Simulation summary

CuAu-ordered AlGaN2 (P-4m2) by PET-OMat-S (machine-learned potential) → mean atomic volume 11.2 A^3/atom
cadmium disulfate (P2₁/c) by r2SCANh → calculated E_g 5.97 eV
Cr1 Cs2 F4 (P4/mmm) by HSE06 → E_form -2.83 eV per atom
Ge1 O6 Sr1 Te1 (P312) by r2SCAN, averaged at 300 K → average effective mass of holes 8.011 m0
LiSc2Cu3P4 (P3m1) by r2SCAN+rVV10, for the best-conducting or the mean polarisation (remark: above a zero of ε1 at 1.57 eV that is too damped to count) → lowest plasmon energy for the electric field along the most conductive direction or averaged over directions 18.57 eV
sodium oxide (Fm-3m), under uniaxial strain of -3% in the [001] direction, other dimensions fixed by LAK → CBM effective mass 0.37 m0
Au2 Mg2 U1 (I4/mmm) by PBE → E_form -0.23 eV per atom
TeOF2 (Cmcm) by HSE06 → calculated E_g 4.69 eV
lithium monoboride (R-3m) by r2SCAN+rVV10 → D_calc 1.31 g/cm³, ΔE vs. competing phases 24 meV atom⁻¹, cohesive energy E_c 4.13 eV per atom, density of states at the Fermi level 0.16 per eV per atom
Fe1 P4 Si4 (P1) by r2SCAN → clamped-ion dielectric permittivity ε(∞) 14.66, lowest optic-mode frequency ω_opt,min 211 cm-1, max. Gamma-point phonon frequency (incl. LO/TO splitting) 531 cm-1, highest principal index of refraction 3.93, ⟨Z*⟩(Fe) -5.56 e
stannite Cu2HgGeS4 (I-42m) by r2SCAN+rVV10 → hole effective mass in the heaviest direction 0.79 m0, splitting between the top two valence bands at the VBM 0.05 eV, minimum energy separation to the next conduction band for states near the CBM 1.87 eV, minimum splitting between the top two valence bands near the VBM 0.00 eV, averaged effective mass of the heavier carrier type (electron or hole) 0.79 m0
ordered In₀.₆Al₀.₄P₀.₂As₀.₈ (Cm) by PBEsol+D3(BJ) → calculated E_g 0.38 eV